Simulation summary

Sc2Pd5Cu (Pbam) was studied in r²SCAN, where its formation energy relative to the convex hull equals 0.0 meV/atom, its cohesive energy of the solid equals 4.89 eV/atom, its total density of states (TDOS) at E_F equals 0.21 per eV per atom, its bare Sommerfeld coefficient equals 4.00 mJ/(mol K²) and its ρ equals 9.31 g/cm3.
Within r²SCAN, HgTl2Pb2 (I4/mmm) is found to have a formation energy relative to the convex hull of 8 meV/atom, a cohesive energy of the solid of 2.07 eV/atom, a total density of states (TDOS) at E_F of 0.39 per eV per atom, a bare Sommerfeld coefficient of 4.60 mJ/(mol K²), a ρ of 11.38 g/cm3 and a formation enthalpy with spin-orbit coupling of -0.018 eV/atom.
Hf2 Sc1 Ti1 Zr4 (P4/mmm, tetragonal) was studied in r²SCAN, where its formation energy relative to the convex hull equals 117 meV/atom, its cohesive energy of the solid equals 5.43 eV/atom, its total density of states (TDOS) at E_F equals 1.51 per eV per atom, its bare Sommerfeld coefficient equals 28.40 mJ/(mol K²), its ρ equals 7.56 g/cm3 and its formation enthalpy with spin-orbit coupling equals 0.091 eV/atom.
La1 Mg3 Zn3 (P63/m, hexagonal) was studied in r²SCAN, where its formation energy relative to the convex hull equals 94 meV/atom, its cohesive energy of the solid equals 2.08 eV/atom, its total density of states (TDOS) at E_F equals 0.56 per eV per atom, its bare Sommerfeld coefficient equals 9.24 mJ/(mol K²) and its ρ equals 4.49 g/cm3.
Within r²SCAN+U, La1 Ni2 O8 Sr3 (Amm2, orthorhombic) is found to have a formation energy relative to the convex hull of 0.0 meV/atom, a total density of states (TDOS) at E_F of 0.07 per eV per atom, a bare Sommerfeld coefficient of 2.4 mJ/(mol K²) and a ρ of 5.98 g/cm3.
Ir2 Sc1 Ta1 (Pm, monoclinic) was studied in r²SCAN, where its formation energy relative to the convex hull equals 85 meV/atom, its cohesive energy of the solid equals 7.36 eV/atom, its total density of states (TDOS) at E_F equals 0.49 per eV per atom, its bare Sommerfeld coefficient equals 4.60 mJ/(mol K²), its ρ equals 15.41 g/cm3 and its formation enthalpy with spin-orbit coupling equals -0.799 eV/atom.
Rh1 Sb1 Y1 (Pnma, orthorhombic) was studied in r²SCAN, where its formation energy relative to the convex hull equals 0.0 meV/atom, its cohesive energy of the solid equals 5.15 eV/atom, its total density of states (TDOS) at E_F equals 0.45 per eV per atom, its bare Sommerfeld coefficient equals 3.21 mJ/(mol K²), its ρ equals 8.19 g/cm3 and its formation enthalpy with spin-orbit coupling equals -1.113 eV/atom.
Al22 La3 Y3 (Cm, monoclinic) was studied in r²SCAN, where its formation energy relative to the convex hull equals 23 meV/atom, its cohesive energy of the solid equals 4.07 eV/atom, its total density of states (TDOS) at E_F equals 0.30 per eV per atom, its bare Sommerfeld coefficient equals 19.9 mJ/(mol K²) and its ρ equals 3.76 g/cm3.
Cr3 Ga2 Mn1 (P4mm, tetragonal) was studied in r²SCAN, where its formation energy relative to the convex hull equals 39 meV/atom, its cohesive energy of the solid equals 3.32 eV/atom, its total density of states (TDOS) at E_F equals 0.54 per eV per atom, its bare Sommerfeld coefficient equals 7.68 mJ/(mol K²) and its ρ equals 6.96 g/cm3.
In1 Rh2 Y1 (Fm-3m, cubic) was studied in r²SCAN, where its formation energy relative to the convex hull equals 0.0 meV/atom, its cohesive energy of the solid equals 5.16 eV/atom, its total density of states (TDOS) at E_F equals 0.25 per eV per atom, its bare Sommerfeld coefficient equals 2.36 mJ/(mol K²) and its ρ equals 9.47 g/cm3.
Mn3 Ru1 (Immm, orthorhombic) was studied in r²SCAN, where its formation energy relative to the convex hull equals 6 meV/atom, its cohesive energy of the solid equals 4.14 eV/atom, its total density of states (TDOS) at E_F equals 0.49 per eV per atom, its bare Sommerfeld coefficient equals 4.64 mJ/(mol K²) and its ρ equals 8.00 g/cm3.
La3 Sc1 Sn2 (Immm, orthorhombic) was studied in r²SCAN, where its formation energy relative to the convex hull equals 41 meV/atom, its cohesive energy of the solid equals 4.44 eV/atom, its total density of states (TDOS) at E_F equals 0.71 per eV per atom, its bare Sommerfeld coefficient equals 10.08 mJ/(mol K²), its ρ equals 6.00 g/cm3 and its formation enthalpy with spin-orbit coupling equals -0.721 eV/atom.
Co1 Pt3 (Pmm2, orthorhombic) was studied in r²SCAN, where its formation energy relative to the convex hull equals 102 meV/atom, its cohesive energy of the solid equals 5.47 eV/atom, its total density of states (TDOS) at E_F equals 1.06 per eV per atom, its bare Sommerfeld coefficient equals 10.00 mJ/(mol K²), its ρ equals 18.34 g/cm3 and its formation enthalpy with spin-orbit coupling equals -0.021 eV/atom.
Within r²SCAN, In4 Y5 (P63/mcm, hexagonal) is found to have a formation energy relative to the convex hull of 22 meV/atom, a cohesive energy of the solid of 3.94 eV/atom, a total density of states (TDOS) at E_F of 0.59 per eV per atom, a bare Sommerfeld coefficient of 12.42 mJ/(mol K²) and a ρ of 6.01 g/cm3.
Ba9 Ge3 N2 (P-3m1, trigonal) was studied in r²SCAN, where its formation energy relative to the convex hull equals 56 meV/atom, its cohesive energy of the solid equals 3.41 eV/atom, its total density of states (TDOS) at E_F equals 0.18 per eV per atom, its bare Sommerfeld coefficient equals 5.9 mJ/(mol K²) and its ρ equals 5.17 g/cm3.
Ag1 Ir4 Y5 (P4/mmm, tetragonal) was studied in r²SCAN, where its formation energy relative to the convex hull equals 6 meV/atom, its cohesive energy of the solid equals 5.98 eV/atom, its total density of states (TDOS) at E_F equals 0.32 per eV per atom, its bare Sommerfeld coefficient equals 7.5 mJ/(mol K²), its ρ equals 10.58 g/cm3 and its formation enthalpy with spin-orbit coupling equals -0.760 eV/atom.
Within r²SCAN, Mn1 Ni1 Zn2 (Fm-3m, cubic) is found to have a formation energy relative to the convex hull of 24 meV/atom, a cohesive energy of the solid of 2.89 eV/atom, a total density of states (TDOS) at E_F of 0.36 per eV per atom, a bare Sommerfeld coefficient of 3.40 mJ/(mol K²) and a ρ of 8.00 g/cm3.
Within r²SCAN, Al1 Ca2 Ge4 Ni3 (P-4m2, tetragonal) is found to have a formation energy relative to the convex hull of 59 meV/atom, a cohesive energy of the solid of 4.25 eV/atom, a total density of states (TDOS) at E_F of 0.41 per eV per atom, a bare Sommerfeld coefficient of 9.6 mJ/(mol K²) and a ρ of 5.69 g/cm3.
Within r²SCAN, Ga4 La3 Ni7 (C2/m, monoclinic) is found to have a formation energy relative to the convex hull of 57 meV/atom, a cohesive energy of the solid of 4.44 eV/atom, a total density of states (TDOS) at E_F of 0.53 per eV per atom, a bare Sommerfeld coefficient of 17.5 mJ/(mol K²) and a ρ of 7.87 g/cm3.
Nb1 Ni5 (Cmmm, orthorhombic) was studied in r²SCAN, where its formation energy relative to the convex hull equals 37 meV/atom, its cohesive energy of the solid equals 5.10 eV/atom, its total density of states (TDOS) at E_F equals 0.76 per eV per atom, its bare Sommerfeld coefficient equals 10.74 mJ/(mol K²) and its ρ equals 9.29 g/cm3.
Ag2 La7 Te2 (Imm2, orthorhombic) was studied in r²SCAN, where its formation energy relative to the convex hull equals 40 meV/atom, its cohesive energy of the solid equals 4.16 eV/atom, its total density of states (TDOS) at E_F equals 0.74 per eV per atom, its bare Sommerfeld coefficient equals 19.1 mJ/(mol K²), its ρ equals 6.45 g/cm3 and its formation enthalpy with spin-orbit coupling equals -0.725 eV/atom.
ordered LaAs0.5P0.5 (R-3m, rhombohedral) was studied in r²SCAN+rVV10, where its formation energy relative to the convex hull equals 2 meV/atom, its cohesive energy of the solid equals 5.59 eV/atom, its total density of states (TDOS) at E_F equals 0.02 per eV per atom, its bare Sommerfeld coefficient equals 0.10 mJ/(mol K²) and its ρ equals 5.58 g/cm3.
Within r²SCAN, Au7 Sb1 (C2/m, monoclinic) is found to have a formation energy relative to the convex hull of 71 meV/atom, a cohesive energy of the solid of 3.25 eV/atom, a total density of states (TDOS) at E_F of 0.28 per eV per atom, a bare Sommerfeld coefficient of 5.20 mJ/(mol K²), a ρ of 16.81 g/cm3 and a formation enthalpy with spin-orbit coupling of 0.068 eV/atom.
Within r²SCAN, Ce1 N4 Sm2 Y1 (P2/m, monoclinic) is found to have a formation energy relative to the convex hull of 10 meV/atom, a total density of states (TDOS) at E_F of 0.50 per eV per atom, a bare Sommerfeld coefficient of 9.36 mJ/(mol K²), a ρ of 7.72 g/cm3 and a net magnetic moment excluding Sm 4f moments of 0.47 μB per formula unit.
Mn1 Ni1 Rh2 (P4/mmm, tetragonal) was studied in r²SCAN, where its formation energy relative to the convex hull equals 41 meV/atom, its cohesive energy of the solid equals 4.87 eV/atom, its total density of states (TDOS) at E_F equals 0.90 per eV per atom, its bare Sommerfeld coefficient equals 8.52 mJ/(mol K²) and its ρ equals 10.28 g/cm3.
Mg2AgAu (P4/mmm) was studied in r²SCAN, where its formation energy relative to the convex hull equals 14 meV/atom, its cohesive energy of the solid equals 2.85 eV/atom, its total density of states (TDOS) at E_F equals 0.27 per eV per atom, its bare Sommerfeld coefficient equals 2.56 mJ/(mol K²), its ρ equals 8.29 g/cm3 and its formation enthalpy with spin-orbit coupling equals -0.424 eV/atom.
Within r²SCAN+rVV10, Bi1 Sn2 Te6 Tl3 (C2/m, monoclinic) is found to have a formation energy relative to the convex hull of 22 meV/atom, a cohesive energy of the solid of 2.93 eV/atom, a total density of states (TDOS) at E_F of 0.51 per eV per atom, a bare Sommerfeld coefficient of 14.3 mJ/(mol K²), a ρ of 7.65 g/cm3 and a formation enthalpy with spin-orbit coupling of -0.257 eV/atom.
Within r²SCAN, Ca4 Mg1 Sr1 (P4/mmm, tetragonal) is found to have a formation energy relative to the convex hull of 22 meV/atom, a cohesive energy of the solid of 1.99 eV/atom, a total density of states (TDOS) at E_F of 1.07 per eV per atom, a bare Sommerfeld coefficient of 15.18 mJ/(mol K²) and a ρ of 1.82 g/cm3.
In5 Pd2 Sr1 (Immm, orthorhombic) was studied in r²SCAN, where its formation energy relative to the convex hull equals 23 meV/atom, its cohesive energy of the solid equals 3.31 eV/atom, its total density of states (TDOS) at E_F equals 0.28 per eV per atom, its bare Sommerfeld coefficient equals 5.36 mJ/(mol K²) and its ρ equals 7.68 g/cm3.
Pd6 V1 W1 (P-6m2, hexagonal) was studied in r²SCAN, where its formation energy relative to the convex hull equals 49 meV/atom, its cohesive energy of the solid equals 4.79 eV/atom, its total density of states (TDOS) at E_F equals 0.51 per eV per atom, its bare Sommerfeld coefficient equals 9.60 mJ/(mol K²), its ρ equals 12.32 g/cm3 and its formation enthalpy with spin-orbit coupling equals -0.131 eV/atom.
Within r²SCAN, Sr2Rh3Cu (R-3m) is found to have a formation energy relative to the convex hull of 0.0 meV/atom, a cohesive energy of the solid of 4.22 eV/atom, a total density of states (TDOS) at E_F of 0.60 per eV per atom, a bare Sommerfeld coefficient of 8.52 mJ/(mol K²) and a ρ of 8.07 g/cm3.
Within r²SCAN, Sr2Au4InAl3 (P-4m2) is found to have a formation energy relative to the convex hull of 21 meV/atom, a cohesive energy of the solid of 3.72 eV/atom, a total density of states (TDOS) at E_F of 0.43 per eV per atom, a bare Sommerfeld coefficient of 10.1 mJ/(mol K²), a ρ of 8.71 g/cm3 and a formation enthalpy with spin-orbit coupling of -0.694 eV/atom.